At the r²SCAN level, Sc3SnO [Pm-3m] (remark: metallic, and in good metals electrons carry most of the heat) shows a bulk over shear modulus of 3.28, a longitudinal sound speed of 5.44 km/s, a transverse sound speed of 2.53 km/s, a mean sound speed of 2.85 km/s, a Debye temperature of 328 K and a minimum lattice thermal conductivity of 0.87 W/(m K).
At the r²SCAN level, hexagonal americium [No. 194] (remark: metallic, and in good metals electrons carry most of the heat) shows a bulk over shear modulus of 1.66, a longitudinal sound speed of 1.85 km/s, a transverse sound speed of 1.07 km/s, a mean sound speed of 1.19 km/s, a Debye temperature of 109 K and a minimum lattice thermal conductivity of 0.21 W/(m K). As measured, it has a Debye temperature of 121 K (calorimetric).
At the r2SCAN+rVV10 level, orthorhombic Ba3GaS4Cl [No. 62] shows a bulk over shear modulus of 2.05, a longitudinal sound speed of 4.16 km/s, a transverse sound speed of 2.26 km/s, a mean sound speed of 2.52 km/s, a Debye temperature of 249 K and a minimum lattice thermal conductivity of 0.53 W/(m K).
According to r²SCAN, monoclinic Nb2CoSi2 [No. 12] (remark: metallic, and in good metals electrons carry most of the heat) has a bulk over shear modulus of 1.72, a longitudinal sound speed of 7.27 km/s, a transverse sound speed of 4.16 km/s, a mean sound speed of 4.62 km/s, a Debye temperature of 569 K and a minimum lattice thermal conductivity of 1.5 W/(m K).
At the r²SCAN level, orthorhombic RhIrGe2 [No. 31] (remark: metallic, and in good metals electrons carry most of the heat) shows a bulk over shear modulus of 2.66, a longitudinal sound speed of 4.72 km/s, a transverse sound speed of 2.36 km/s, a mean sound speed of 2.65 km/s, a Debye temperature of 317 K and a minimum lattice thermal conductivity of 0.85 W/(m K).
According to r²SCAN, monoclinic Ba2Cu(AsO4)2 [No. 12] has a bulk over shear modulus of 2.67, a longitudinal sound speed of 4.38 km/s, a transverse sound speed of 2.19 km/s, a mean sound speed of 2.46 km/s, a Debye temperature of 283 K and a minimum lattice thermal conductivity of 0.73 W/(m K).
According to r²SCAN, rhombohedral Ba2Au6InSi [No. 166] (remark: metallic, and in good metals electrons carry most of the heat) has a bulk over shear modulus of 3.38, a longitudinal sound speed of 3.05 km/s, a transverse sound speed of 1.40 km/s, a mean sound speed of 1.58 km/s, a Debye temperature of 161 K and a minimum lattice thermal conductivity of 0.38 W/(m K).
According to r²SCAN, EuRh2Si2 [I4/mmm] (remark: metallic, and in good metals electrons carry most of the heat) has a bulk over shear modulus of 1.42, a longitudinal sound speed of 5.44 km/s, a transverse sound speed of 3.28 km/s, a mean sound speed of 3.62 km/s, a Debye temperature of 419 K and a minimum lattice thermal conductivity of 1.0 W/(m K).
At the r2SCAN+rVV10 level, monoclinic Ca2InBiSb [No. 11] (remark: metallic, and in good metals electrons carry most of the heat) shows a bulk over shear modulus of 1.86, a longitudinal sound speed of 3.60 km/s, a transverse sound speed of 2.01 km/s, a mean sound speed of 2.24 km/s, a Debye temperature of 213 K and a minimum lattice thermal conductivity of 0.43 W/(m K).
According to r2SCAN+U, Ca2FeTaO6 [P21/c] has a bulk over shear modulus of 1.87, a longitudinal sound speed of 7.20 km/s, a transverse sound speed of 4.03 km/s, a mean sound speed of 4.48 km/s, a Debye temperature of 588 K and a minimum lattice thermal conductivity of 1.6 W/(m K).
According to r²SCAN, monoclinic La3Pt4Ga2 [No. 12] (remark: metallic, and in good metals electrons carry most of the heat) has a bulk over shear modulus of 6.19, a longitudinal sound speed of 3.23 km/s, a transverse sound speed of 1.18 km/s, a mean sound speed of 1.34 km/s, a Debye temperature of 142 K and a minimum lattice thermal conductivity of 0.39 W/(m K).
At the r²SCAN level, monoclinic chromium diantimonide [No. 15] (remark: metallic, and in good metals electrons carry most of the heat) shows a bulk over shear modulus of 1.90, a longitudinal sound speed of 3.59 km/s, a transverse sound speed of 2.00 km/s, a mean sound speed of 2.23 km/s, a Debye temperature of 225 K and a minimum lattice thermal conductivity of 0.49 W/(m K). When CrSb2 (marcasite/loellingite type, Pnnm) is measured, the Debye temperature is 290 K (90 K, calorimetric, maximum of the temperature-dependent Debye temperature).
At the r2SCAN+rVV10 level, MgHg2CdTe4 [I-42m] shows a bulk over shear modulus of 3.16, a longitudinal sound speed of 3.06 km/s, a transverse sound speed of 1.44 km/s, a mean sound speed of 1.62 km/s, a Debye temperature of 149 K and a minimum lattice thermal conductivity of 0.31 W/(m K).
At the r²SCAN level, ThCr2Si2-type LaCo2P2 [No. 139] (remark: metallic, and in good metals electrons carry most of the heat) shows a bulk over shear modulus of 1.93, a longitudinal sound speed of 5.59 km/s, a transverse sound speed of 3.10 km/s, a mean sound speed of 3.45 km/s, a Debye temperature of 408 K and a minimum lattice thermal conductivity of 1.0 W/(m K).
According to r²SCAN, Ba4ZnSi3 [Pmm2] (remark: metallic, and in good metals electrons carry most of the heat) has a bulk over shear modulus of 1.60, a longitudinal sound speed of 3.40 km/s, a transverse sound speed of 1.98 km/s, a mean sound speed of 2.20 km/s, a Debye temperature of 204 K and a minimum lattice thermal conductivity of 0.40 W/(m K).
At the r²SCAN level, orthorhombic RbGeB3O7 [No. 33] shows a bulk over shear modulus of 1.48, a longitudinal sound speed of 4.47 km/s, a transverse sound speed of 2.66 km/s, a mean sound speed of 2.95 km/s, a Debye temperature of 374 K and a minimum lattice thermal conductivity of 0.99 W/(m K).
According to r2SCAN+U, rhombohedral InVF6 [No. 148] has a bulk over shear modulus of 0.88, a longitudinal sound speed of 3.84 km/s, a transverse sound speed of 2.59 km/s, a mean sound speed of 2.82 km/s, a Debye temperature of 352 K and a minimum lattice thermal conductivity of 0.88 W/(m K).
According to r²SCAN, tetragonal Sc2MgCu2 [No. 127] (remark: metallic, and in good metals electrons carry most of the heat) has a bulk over shear modulus of 3.65, a longitudinal sound speed of 4.96 km/s, a transverse sound speed of 2.22 km/s, a mean sound speed of 2.50 km/s, a Debye temperature of 283 K and a minimum lattice thermal conductivity of 0.76 W/(m K).
According to r²SCAN, type-IV clathrate Si [P6/mmm] has a bulk over shear modulus of 1.60, a longitudinal sound speed of 8.48 km/s, a transverse sound speed of 4.95 km/s, a mean sound speed of 5.49 km/s, a Debye temperature of 573 K and a minimum lattice thermal conductivity of 1.3 W/(m K). When Si (Fd-3m) is measured, the Debye temperature is 640 K (bulk value). When Si (cubic, Fd-3m) is measured, the longitudinal speed of sound is 8.98 km/s (0 K). When Si (diamond, Fd-3m) is measured, the transverse speed of sound is 5845 m/s, or 5.845 km/s (298 K).
According to r²SCAN, Zr4InSi [P4/mcc] (remark: metallic, and in good metals electrons carry most of the heat) has a bulk over shear modulus of 1.68, a longitudinal sound speed of 5.52 km/s, a transverse sound speed of 3.18 km/s, a mean sound speed of 3.53 km/s, a Debye temperature of 380 K and a minimum lattice thermal conductivity of 0.86 W/(m K).
According to r²SCAN, CuAu8 [I4/mmm] (remark: metallic, and in good metals electrons carry most of the heat) has a bulk over shear modulus of 7.56, a longitudinal sound speed of 3.20 km/s, a transverse sound speed of 1.07 km/s, a mean sound speed of 1.22 km/s, a Debye temperature of 141 K and a minimum lattice thermal conductivity of 0.45 W/(m K).
According to r2SCAN+rVV10, TlRe3S4Cl2 [P-1] has a bulk over shear modulus of 1.65, a longitudinal sound speed of 2.58 km/s, a transverse sound speed of 1.49 km/s, a mean sound speed of 1.66 km/s, a Debye temperature of 175 K and a minimum lattice thermal conductivity of 0.39 W/(m K).
At the r²SCAN level, orthorhombic Y6NiZn5 [No. 65] (remark: metallic, and in good metals electrons carry most of the heat) shows a bulk over shear modulus of 1.92, a longitudinal sound speed of 4.48 km/s, a transverse sound speed of 2.48 km/s, a mean sound speed of 2.77 km/s, a Debye temperature of 294 K and a minimum lattice thermal conductivity of 0.67 W/(m K).
At the r²SCAN level, orthorhombic Rh6CuZn5 [No. 71] (remark: metallic, and in good metals electrons carry most of the heat) shows a bulk over shear modulus of 2.54, a longitudinal sound speed of 5.34 km/s, a transverse sound speed of 2.71 km/s, a mean sound speed of 3.04 km/s, a Debye temperature of 383 K and a minimum lattice thermal conductivity of 1.1 W/(m K).
According to r²SCAN, orthorhombic SrAg7Al5 [No. 44] (remark: metallic, and in good metals electrons carry most of the heat) has a bulk over shear modulus of 2.57, a longitudinal sound speed of 4.39 km/s, a transverse sound speed of 2.22 km/s, a mean sound speed of 2.49 km/s, a Debye temperature of 283 K and a minimum lattice thermal conductivity of 0.71 W/(m K).
According to r2SCAN+rVV10, monoclinic HfTa2Se4S2 [No. 6] (remark: metallic, and in good metals electrons carry most of the heat) has a bulk over shear modulus of 1.83, a longitudinal sound speed of 3.22 km/s, a transverse sound speed of 1.81 km/s, a mean sound speed of 2.02 km/s, a Debye temperature of 213 K and a minimum lattice thermal conductivity of 0.48 W/(m K).
At the r²SCAN level, Mg2PdCu [P4/mmm] (remark: metallic, and in good metals electrons carry most of the heat) shows a bulk over shear modulus of 2.58, a longitudinal sound speed of 4.82 km/s, a transverse sound speed of 2.44 km/s, a mean sound speed of 2.73 km/s, a Debye temperature of 326 K and a minimum lattice thermal conductivity of 0.87 W/(m K).
At the r2SCAN+U level, FeV5O12 [P1] shows a bulk over shear modulus of 2.06, a longitudinal sound speed of 5.73 km/s, a transverse sound speed of 3.11 km/s, a mean sound speed of 3.47 km/s, a Debye temperature of 433 K and a minimum lattice thermal conductivity of 1.2 W/(m K).
At the r2SCAN+rVV10 level, C14H13AgF6N5P [P-1] shows a bulk over shear modulus of 3.71, a longitudinal sound speed of 3.40 km/s, a transverse sound speed of 1.51 km/s, a mean sound speed of 1.71 km/s, a Debye temperature of 234 K and a minimum lattice thermal conductivity of 0.76 W/(m K).
According to r²SCAN, tetragonal Ca5Pd4Pt [No. 123] (remark: metallic, and in good metals electrons carry most of the heat) has a bulk over shear modulus of 2.56, a longitudinal sound speed of 3.92 km/s, a transverse sound speed of 1.99 km/s, a mean sound speed of 2.23 km/s, a Debye temperature of 239 K and a minimum lattice thermal conductivity of 0.57 W/(m K).
According to r²SCAN, tetragonal SrCoNiAs2 [No. 119] (remark: metallic, and in good metals electrons carry most of the heat) has a bulk over shear modulus of 1.80, a longitudinal sound speed of 4.45 km/s, a transverse sound speed of 2.51 km/s, a mean sound speed of 2.80 km/s, a Debye temperature of 316 K and a minimum lattice thermal conductivity of 0.76 W/(m K).
At the r²SCAN level, orthorhombic AgCrTiS4 [No. 24] shows a bulk over shear modulus of 3.29, a longitudinal sound speed of 5.37 km/s, a transverse sound speed of 2.50 km/s, a mean sound speed of 2.81 km/s, a Debye temperature of 313 K and a minimum lattice thermal conductivity of 0.80 W/(m K).